First-principles data

PBEsol+DMFT predicts that intermetallic IrNiAg3Pt2 (space group Cm, No. 8) has a largest persistent d-electron local moment in the paramagnet of 0.707 μB and a largest instantaneous d-electron local moment of 1.043 μB. r2SCAN with HSE06's shift predicts that amorphous In0.18Ge0.1As0.27Se0.45 (remark: a learned potential made the glass; this method failed a lab check: Tauc gap, between like materials) has a computed optical band gap (Tauc) of 1.084 eV. r2SCAN + SOC gives electrons in ZnCrO4 (space group Cmcm) a S (900 K, doping 1e+18 cm⁻³) of -801 μV/K, a S (900 K, doping 1e+19 cm⁻³) of -603 μV/K, a S (900 K, doping 1e+20 cm⁻³) of -406 μV/K and a S (900 K, doping 1e+21 cm⁻³) of -216 μV/K. r2SCAN gives intermetallic Sc4HfAl5 (space group P4/mmm, No. 123) a stiffness matrix element C11 of 128 GPa, a stiffness matrix element C12 of 64.4 GPa, a stiffness matrix element C13 of 71.7 GPa, a stiffness matrix element C33 of 120 GPa, a stiffness matrix element C44 of 90.5 GPa and a stiffness matrix element C66 of 64.4 GPa. rVV10 predicts that HfVS2Te2 (space group P-6m2, No. 187) has an average volume per atom of 24 Å³/atom. r2SCAN gives GeTaS2 (space group P63/mmc, No. 194) an E_F-referenced center of mass of the occupied S 3p partial DOS of -4.06 eV. r2SCAN predicts that TiFeAs (titanium iron arsenide) (space group Pnma, No. 62) has a shortest Fe–As bond length of 2.42 Å and a shortest Ti–As bond length of 2.59 Å. r2SCAN+DMFT at 600 K with a fixed double counting predicts that intermetallic Fe4Pt (space group I4/m, No. 87) (double counting: fixed, kelvin: 600) has a magnetic-ion contribution to the states at the poorer edge of the DMFT gap (0 if there is no gap or a wide band sets it) of 0.00 %. r2SCAN gives Mg2Pd5Te (magnesium palladium telluride) (space group Pbam, No. 55) a density of states at the Fermi energy of 0.44 per eV per atom. r2SCAN gives MgNi6P4 (magnesium nickel phosphide) (space group P-6m2, No. 187) a stiffness matrix element C11 of 273 GPa, a stiffness matrix element C12 of 151 GPa, a stiffness matrix element C13 of 131 GPa, a stiffness matrix element C33 of 265 GPa and a stiffness matrix element C44 of 50.5 GPa. r2SCAN+rVV10 with HSE06 band edges predicts that ZnSiO3(100) (C2/c) on top of ZnS(110) (F-43m) has a barrier height for holes going from ZnSiO3 to ZnS of -1.82 eV and a barrier height for electrons going from ZnS to ZnSiO3 of 0.33 eV. r2SCAN predicts that the (101) surface of Mn2FeAl3 (space group C2/m) has a work function φ of 4.5 eV.